DFT results

r2SCAN meta-GGA predicts that Zn5AgZr4 (P4/mmm, tetragonal) (remark: metallic, and in good metals electrons carry most of the heat) has a bulk over shear modulus of 2.68, a longitudinal sound speed of 4.73 km/s, a transverse sound speed of 2.36 km/s, a mean sound speed of 2.65 km/s, a Debye temperature of 302 K and a minimum lattice thermal conductivity of 0.77 W/(m K).